{"formula": "largely disordered Ca3W on a-ZrO2, with 7 interfacial O atoms per nm²", "xc": "DFT (r2SCAN)", "remark": "a learned potential made the glass; this method failed its lab check", "effective work function [eV]": 3.311}
{"formula": "crystalline TiW on a-ZrO2, with 4.5 interfacial O atoms per nm²", "xc": "DFT (r2SCAN)", "remark": "a learned potential made the glass; this method failed its lab check", "effective work function [eV]": 3.762}
{"formula": "Mo3W on a-SiO2", "xc": "DFT (r2SCAN)", "remark": "a learned potential made the glass", "effective work function [eV]": 3.958, "work function of the parted electrode [eV]": 4.060}
{"formula": "Mg3Hf on a-ZrO2", "xc": "DFT (r2SCAN)", "remark": "a learned potential made the glass; this method failed a lab check: effective work function on HfO₂", "effective work function [eV]": 3.47}
{"formula": "crystalline RhW on a-Al2O3, with 7 interfacial O atoms per nm²", "xc": "DFT (r2SCAN)", "remark": "a learned potential made the glass; this method failed its lab check", "effective work function [eV]": 5.546}
{"formula": "crystalline MoTiN2 on amorphous HfSiO4", "xc": "DFT (r2SCAN)", "remark": "a learned potential made the glass; this method failed its lab check", "effective work function [eV]": 3.972}
{"formula": "Ni3In on a-HfO2", "xc": "DFT (r2SCAN)", "remark": "a learned potential made the glass; this method failed a lab check: effective work function on HfO₂", "effective work function [eV]": 4.161}
{"formula": "crystalline AlOs on amorphous Al2O3 with 7 O/nm² between them", "xc": "DFT (r2SCAN)", "remark": "a learned potential made the glass; this method failed its lab check", "effective work function [eV]": 4.620}